Crystal	Symmetry	Theory	Highest vibration at Γ, with the longitudinal shift [cm⁻¹]	Largest principal refractive index
Rb2VO3	Cmce	r²SCAN+U, with HSE06's ε∞	870	1.72